Simulation summary

Mo3Fe in Pm-3n, double counting: fixed, bands: r2scan, kelvin: 600 by r2SCAN+DMFT at 600 K with a fixed double counting → proportion of states on the magnetic ions at the poorer edge of the DMFT band gap, defined as 0 if the gap is absent or set by a broad band 0.00 %
NbFe4Ru2Al5 in P2/m, double counting: fixed, bands: pbesol, kelvin: 600 by PBEsol+DMFT at 600 K with a fixed double counting → proportion of states on the magnetic ions at the poorer edge of the DMFT band gap, defined as 0 if the gap is absent or set by a broad band 0.00 %
ScFeGe in P-62m by r2SCAN+DMFT at 600 K with a fixed double counting → proportion of states on the magnetic ions at the poorer edge of the DMFT band gap, defined as 0 if the gap is absent or set by a broad band 0.00 %
La2Co4Cu5Ag in Pmmm, double counting: fixed, bands: r2scan, kelvin: 600 by r2SCAN+DMFT at 600 K with a fixed double counting → proportion of states on the magnetic ions at the poorer edge of the DMFT band gap, defined as 0 if the gap is absent or set by a broad band 0.00 %
Co3GaSn2 in P6/mmm by PBEsol+DMFT at 600 K with a fixed double counting → proportion of states on the magnetic ions at the poorer edge of the DMFT band gap, defined as 0 if the gap is absent or set by a broad band 0.00 %
Ag2MnF6 in P-3 by PBEsol+DMFT at 600 K → proportion of states on the magnetic ions at the poorer edge of the DMFT band gap, defined as 0 if the gap is absent or set by a broad band 0.00 %
CoNi2 in P-3m1, double counting: fixed, kelvin: 600 by PBEsol+DMFT at 600 K with a fixed double counting → proportion of states on the magnetic ions at the poorer edge of the DMFT band gap, defined as 0 if the gap is absent or set by a broad band 0.00 %
Co2Ni13 in P-1 by r2SCAN+DMFT at 600 K with a fixed double counting → proportion of states on the magnetic ions at the poorer edge of the DMFT band gap, defined as 0 if the gap is absent or set by a broad band 0.00 %, mean long-time local moment on cobalt in dynamical mean-field theory 0.97 Bohr magnetons
La2Co3 in Cmce, double counting: fixed, bands: pbesol, kelvin: 600 by PBEsol+DMFT at 600 K with a fixed double counting → proportion of states on the magnetic ions at the poorer edge of the DMFT band gap, defined as 0 if the gap is absent or set by a broad band 0.00 %
Mn2AlSn3Si3 in Cmmm by PBEsol+DMFT at 600 K with a fixed double counting → proportion of states on the magnetic ions at the poorer edge of the DMFT band gap, defined as 0 if the gap is absent or set by a broad band 0.00 %
CaMnN2 in Fdd2, double counting: following, bands: pbesol, kelvin: 600 by PBEsol+DMFT at 600 K → proportion of states on the magnetic ions at the poorer edge of the DMFT band gap, defined as 0 if the gap is absent or set by a broad band 0.00 %
W2MnB2 in P4/mbm, double counting: fixed, bands: r2scan, kelvin: 600 by r2SCAN+DMFT at 600 K with a fixed double counting → proportion of states on the magnetic ions at the poorer edge of the DMFT band gap, defined as 0 if the gap is absent or set by a broad band 0.00 %
CsCl-type VMn, double counting: fixed, bands: pbesol, kelvin: 600 by PBEsol+DMFT at 600 K with a fixed double counting → proportion of states on the magnetic ions at the poorer edge of the DMFT band gap, defined as 0 if the gap is absent or set by a broad band 0.00 %
LaCo2Cu3 in Cmmm, double counting: fixed, bands: pbesol, kelvin: 600 by PBEsol+DMFT at 600 K with a fixed double counting → proportion of states on the magnetic ions at the poorer edge of the DMFT band gap, defined as 0 if the gap is absent or set by a broad band 0.00 %
V3Fe2C2 in I4/mmm, double counting: fixed, bands: pbesol, kelvin: 600 by PBEsol+DMFT at 600 K with a fixed double counting → proportion of states on the magnetic ions at the poorer edge of the DMFT band gap, defined as 0 if the gap is absent or set by a broad band 0.00 %
LaCo2Ga in Pmma, double counting: fixed, bands: pbesol, kelvin: 600 by PBEsol+DMFT at 600 K with a fixed double counting → proportion of states on the magnetic ions at the poorer edge of the DMFT band gap, defined as 0 if the gap is absent or set by a broad band 0.00 %
diiron silicide in P-3m1, u: 7.4, j: 0.88, double counting: fixed, bands: r2scan, kelvin: 640 by r2SCAN+DMFT at 640 K with U = 7.4 eV, J = 0.88 eV and a fixed double counting → proportion of states on the magnetic ions at the poorer edge of the DMFT band gap, defined as 0 if the gap is absent or set by a broad band 0.00 %
D03-ordered triiron aluminide by r2SCAN+DMFT at 600 K with a fixed double counting → proportion of states on the magnetic ions at the poorer edge of the DMFT band gap, defined as 0 if the gap is absent or set by a broad band 0.00 %, mean long-time local moment on iron in dynamical mean-field theory 1.17 Bohr magnetons
Mn5B3 in I4/mcm, u: 6.7, j: 0.91, double counting: fixed, bands: pbesol, kelvin: 600 by PBEsol+DMFT at 600 K with U = 6.7 eV, J = 0.91 eV and a fixed double counting → proportion of states on the magnetic ions at the poorer edge of the DMFT band gap, defined as 0 if the gap is absent or set by a broad band 0.00 %
KSrNbVO6 in Fddd, double counting: following, bands: r2scan, kelvin: 600 by r2SCAN+DMFT at 600 K → proportion of states on the magnetic ions at the poorer edge of the DMFT band gap, defined as 0 if the gap is absent or set by a broad band 0.00 %
Co13Ir4B2 in Cmmm, double counting: fixed, bands: r2scan, kelvin: 600 by r2SCAN+DMFT at 600 K with a fixed double counting → proportion of states on the magnetic ions at the poorer edge of the DMFT band gap, defined as 0 if the gap is absent or set by a broad band 0.00 %
Nb6MnPd in Pm-3, double counting: fixed, bands: r2scan, kelvin: 600 by r2SCAN+DMFT at 600 K with a fixed double counting → proportion of states on the magnetic ions at the poorer edge of the DMFT band gap, defined as 0 if the gap is absent or set by a broad band 0.00 %
Ca2CuNiN2 in P4_2/mnm, u: 6.5, double counting: fixed, bands: pbesol, kelvin: 600 by PBEsol+DMFT at 600 K with U = 6.5 eV and a fixed double counting → proportion of states on the magnetic ions at the poorer edge of the DMFT band gap, defined as 0 if the gap is absent or set by a broad band 0.00 %
Rh3V2O10 in P-42_1m, double counting: following, bands: pbesol, kelvin: 600 by PBEsol+DMFT at 600 K → proportion of states on the magnetic ions at the poorer edge of the DMFT band gap, defined as 0 if the gap is absent or set by a broad band 0.00 %
Co2TaGe in P6_3/mmc, double counting: fixed, bands: pbesol, kelvin: 600 by PBEsol+DMFT at 600 K with a fixed double counting → proportion of states on the magnetic ions at the poorer edge of the DMFT band gap, defined as 0 if the gap is absent or set by a broad band 0.00 %
VCo2Pt in R-3m, double counting: fixed, kelvin: 600 by PBEsol+DMFT at 600 K with a fixed double counting → proportion of states on the magnetic ions at the poorer edge of the DMFT band gap, defined as 0 if the gap is absent or set by a broad band 0.00 %
Sr4Tc5O15 in P4/m, double counting: following, bands: r2scan, kelvin: 600 by r2SCAN+DMFT at 600 K → proportion of states on the magnetic ions at the poorer edge of the DMFT band gap, defined as 0 if the gap is absent or set by a broad band 0.00 %
Fe3Rh4In in P4/mmm by r2SCAN+DMFT at 600 K with a fixed double counting → proportion of states on the magnetic ions at the poorer edge of the DMFT band gap, defined as 0 if the gap is absent or set by a broad band 0.00 %, mean long-time local moment on iron in dynamical mean-field theory 2.90 Bohr magnetons
CoGa2O4 in Fd-3m by PBEsol+DMFT at 600 K → proportion of states on the magnetic ions at the poorer edge of the DMFT band gap, defined as 0 if the gap is absent or set by a broad band 0.00 %
Co2NiPt in P4/mmm, double counting: fixed, bands: r2scan, kelvin: 600 by r2SCAN+DMFT at 600 K with a fixed double counting → proportion of states on the magnetic ions at the poorer edge of the DMFT band gap, defined as 0 if the gap is absent or set by a broad band 0.00 %
NiSiBO4 in I-4, u: 6.0, double counting: following, bands: r2scan, kelvin: 600 by r2SCAN+DMFT at 600 K with U = 6 eV → proportion of states on the magnetic ions at the poorer edge of the DMFT band gap, defined as 0 if the gap is absent or set by a broad band 92 %
Ti3MoIr2 in Cmmm by r2SCAN+DMFT at 600 K with a fixed double counting → proportion of states on the magnetic ions at the poorer edge of the DMFT band gap, defined as 0 if the gap is absent or set by a broad band 0.00 %